Calculations on Sc₃Zn₄Sn₂ (P6̄2m, no. 189) with HSE06 yield a bulk modulus of 82 GPa.
Calculations on CaMnGe (P4/nmm, no. 129) with r²SCAN yield a bulk modulus of 57 GPa.
Calculations on Ca2SnS4 (P2/m) with r2SCAN+rVV10 yield a bulk modulus of 61 GPa.
Calculations on Zr₂NiP (P2₁/m, no. 11) with r²SCAN yield a bulk modulus of 162 GPa.
Calculations on HoPd3S4 (Pm-3n) with r²SCAN yield a bulk modulus of 118 GPa.
With r²SCAN, we obtain for TiW₂Re (Immm, no. 71) a bulk modulus of 277 GPa.
Calculations on BaBiS3 (Pm-3m) with MACE-MPA-0 (machine-learned potential) yield a bulk modulus of 50 GPa.
Calculations on Y8Pd24Al (Pm-3m) with r²SCAN yield a bulk modulus of 138 GPa.
Calculations on B32 LiIn with r2SCANh yield a bulk modulus of 42 GPa. In experiments on LiIn (Fd-3m), the bulk modulus is 47 GPa.
With r²SCAN, we obtain for PtO(PO₄) (C2/c, no. 15) a bulk modulus of 101 GPa.
Calculations on YbPd2 (Fd-3m) with PBEsol yield a bulk modulus of 120 GPa.
With PBEsol, we obtain for PbSbO₂I (P2₁/m, no. 11) a bulk modulus of 34 GPa.
Calculations on CaYRhGe₂ (C2/m, no. 12) with r²SCAN yield a bulk modulus of 84 GPa.
With r²SCAN, we obtain for Cs3WAsSe3 (Pnma) a bulk modulus of 14 GPa.
With r2SCAN+U, we obtain for K₂VO(P₂O₇) (P4bm, no. 100) a bulk modulus of 56 GPa.
With r²SCAN, we obtain for Pt₆Ga₈Si (R3̄, no. 148) a bulk modulus of 155 GPa.